* RuLu in Pm-3m: r2SCAN+SOC unit cell volume (2 atoms) 36.25 Å³
* WMoO6 in Cmm2: r2SCAN meta-GGA unit cell volume 450.5 Å³, number of formula units Z 4
* BaB2C2 in I4/mcm: r2SCAN+rVV10 unit cell volume 263.8 Å³, number of atoms in the cell 20, volume per atom 13.19 Å³
* Li2BaHfCl8 in C2/m: r2SCAN+rVV10 unit cell volume (24 atoms) 630.5 Å³
* IrLaB in P2_13: r2SCAN meta-GGA unit cell volume 216.5 Å³, number of formula units Z 4, volume per atom 18.04 Å³
* Co3InN in Pm-3m: AM05+U unit cell volume 54.12 Å³, number of formula units Z 1, volume per atom 10.82 Å³
* Pt3Pd3Zr2 in Pmmm: r2SCAN meta-GGA unit cell volume (8 atoms) 129.0 Å³
* Nb5HfN6 in P-6m2: MACE-MPA-0 (machine-learned potential) unit cell volume 131.5 Å³, number of formula units Z 1
* IrSi2 in Cmce: PET-OMat-S (machine-learned potential) unit cell volume (24 atoms) 360.9 Å³
* MgMoO4 in P-1: r2SCAN meta-GGA unit cell volume (Z = 2) 212.4 Å³, volume per atom 17.70 Å³
* AlGa2Au4Sr in R-3m: r2SCAN meta-GGA unit cell volume (hexagonal axes, 24 atoms) 484.1 Å³
* Ti3Mo2Pd in P4/mmm: DFT (PBEsol) unit cell volume 91.76 Å³, number of formula units Z 1
* TiAl8 in I4/mmm: optPBE-vdW unit cell volume 297.9 Å³, number of atoms in the cell 18
* Sr3ReN4 in Fmm2: r2SCAN meta-GGA unit cell volume 550.4 Å³, number of formula units Z 4
* AlCsO2 in Fd-3m: LAK unit cell volume 543.2 Å³, number of atoms in the cell 32, volume per atom 16.98 Å³
* Ga6AlInP8 in Pm: GFN1-xTB (tight binding) unit cell volume 362.3 Å³, number of formula units Z 1, volume per atom 22.64 Å³
* ZnNiO2 in P1: CHGNet 0.3.0 (machine-learned potential) (remark: doubtful: it relaxed to a cell whose proportions differ from the given one's by over 8%) unit cell volume (Z = 2) 92.45 Å³, volume per atom 11.56 Å³
* HfGd2B4 in C2/m: r2SCAN meta-GGA unit cell volume (Z = 2) 195.6 Å³
* WFe6O12 in R-3: r2SCAN meta-GGA unit cell volume (hexagonal axes) 581.4 Å³, number of formula units Z 3, volume per atom 10.20 Å³
* Ir2RhHf4 in R-3m: r2SCAN meta-GGA unit cell volume (hexagonal axes) 401.3 Å³, number of atoms in the cell 21
* Y3RhAl5 in R3m: r2SCAN meta-GGA unit cell volume (hexagonal axes, 54 atoms) 1054 Å³, volume per atom 19.51 Å³
* Bi7Hf4Sb in I-42m: r2SCAN meta-GGA unit cell volume 639.1 Å³, number of formula units Z 2
* W3VCN in Imm2: PET-MAD-S 1.6 (machine-learned potential) unit cell volume 141.6 Å³, number of atoms in the cell 12
* Al4MgCaSr4N8 in C2: r2SCAN meta-GGA unit cell volume (36 atoms) 507.6 Å³
* GeBi4Te7 in P-3m1: DFT-LDA unit cell volume (12 atoms) 378.4 Å³
* AgPt2B in P-3m1: SevenNet-0 (machine-learned potential) unit cell volume 60.39 Å³, number of formula units Z 1, volume per atom 15.10 Å³
* AgPt3Sc4 in R-3m: r2SCAN meta-GGA unit cell volume (hexagonal axes, 24 atoms) 435.6 Å³
* B20 AlPt in P2_13: HSE06 hybrid DFT unit cell volume (8 atoms) 115.5 Å³
* Al3Cu2Pt in Fmm2: r2SCAN meta-GGA unit cell volume (24 atoms) 337.1 Å³, volume per atom 14.05 Å³
* TlNd2 in P6_3/mmc: r2SCAN meta-GGA unit cell volume (6 atoms) 186.1 Å³
* cubic CdF2: PET-OMat (a learned potential that was trained on PBE), at its own relaxed structure and not DFT's unit cell volume (Z = 4) 165.6 Å³, volume per atom 13.80 Å³
* Ag2HSeI in P2_1/m: DFT (PBEsol) unit cell volume 234.3 Å³, number of formula units Z 2